compound & space group & functional & phonon mean free path at 50% cumulative lattice thermal conductivity at 300 K (BTE, HSE06) [nm] & proportion of heat-carrying phonon scattering due to 4-phonon interactions at 300 K (Peierls-Boltzmann equation, HSE06 hybrid functional) [%] \\
\hline
triclinic V$_2$Si$_2$O$_7$ & P-1, #2 & HSE06 & 20.5 & 15.2 \\